Simulation summary

PBEsol on HSE06 bands + SOC predicts that InAsS₄ (I4̄, #82) has a direction-averaged μ_e at 300 K of 21.26 cm²/(V s), an electron mobility in the ab plane at 300 K of 19.84 cm²/(V s) and an electron mobility μ_e in the c direction at 300 K of 24.11 cm²/(V s).
PBEsol on HSE06 bands + SOC gives KYTe₂ (R3m, #160) a direction-averaged μ_e at 300 K of 25.37 cm²/(V s), an electron mobility in the ab plane at 300 K of 31.45 cm²/(V s), an electron mobility μ_e in the c direction at 300 K of 13.22 cm²/(V s), a p-type carrier mobility at 300 K (orientational average) of 43.06 cm²/(V s), a hole mobility within the (001) plane at 300 K of 62.63 cm²/(V s) and a μ_h along c at 300 K of 3.915 cm²/(V s).